First-principles data

- K2SmBiSe4 in P2/m, #10: r2SCAN+rVV10 shifted to the HSE06 gap refractive index extrapolated to infinite wavelength 2.61, ε_∞ 6.80, real part of the complex refractive index at 589 nm 2.89, long-wavelength birefringence 0.235, optical anisotropy Δn (589 nm) 0.373, direct absorption edge (α = 1 μm⁻¹) 2.73 eV
- NaCaAsO4 in I-4, #82: HSE06+BSE E_B of the lowest-lying direct exciton 1.428 eV, 589 nm refractive index with excitonic contributions included 1.648
- Mo2NbSe2Te4 in P3m1: rev-vdW-DF2 E_form -0.45 eV atom⁻¹
- C32H26N2O2S4 in P-1, #2: r2SCAN+rVV10 effective hole mass 21° away from the [110] direction 3.5 m_0, effective hole mass 17° away from the [1−10] direction 4.9 m_0
- Ba5CaTe6 in C2/m, #12: r2SCAN+rVV10 convex hull distance ΔE_hull 24 meV/atom, cohesive energy 4.42 eV atom⁻¹, ρ_calc 5.00 g cm⁻³, SOC-corrected formation energy -2.052 eV atom⁻¹
- Sr2NiCuN in P4/mmm, #123: r2SCAN meta-GGA Im ε_inter at ħω = 3 eV 7.5, Im ε_inter at ħω = 5 eV 3.1
- Sb2O3 in Pccn: DFT (PBEsol) wavenumber of the lowest-lying optical phonon at the Brillouin zone centre (negative if imaginary) 27.01 1/cm, ε_∞ (isotropic average) 5.728, directionally averaged long-wavelength refractive index 2.393; vs expt.: refractive index = 2.35 (valentinite, at 589 nm, anisotropic crystal)
- Na4MgTeO6 in C2, Na vacancy, site 2a at 0 0 0: r2SCAN with HSE06 band edges (remark: further charges may be stable) acceptor level (-/0) above E_v 1.69 eV, acceptor level (-/0) below E_c 2.92 eV
- NiAl2O4 in Imma, #74: r2SCAN+U E_form -2.73 eV atom⁻¹; vs expt.: NiAl2O4 (Fd-3m): formation enthalpy = -459.25 kcal/mol (298 K)
- TaSe2 in R-3m, #166: r2SCAN+rVV10 ρ_calc 8.45 g cm⁻³, energy above the lowest-energy combination of other phases 17 meV/atom, cohesive energy 5.50 eV atom⁻¹, total DOS at the Fermi energy 0.37 per eV per atom; vs expt.: TaSe2 (α): density = 8.6 g/cm³
- BaLa2PtO5 in P4/mbm: r2SCAN meta-GGA highest phonon frequency ω_max 693 1/cm, centroid of the phonon DOS 256 1/cm, Debye temperature Θ_D based on the mean phonon frequency ⟨ω⟩ 490 K, largest phonon band gap 118 1/cm, energy of zero-point lattice vibrations 47.5 meV/atom, heat capacity per unit mass at constant volume and 298 K 0.278 J/g·K
- IrCo2NiSi4 in Pmmm, #47: DFT (PBEsol) E_form -0.44 eV atom⁻¹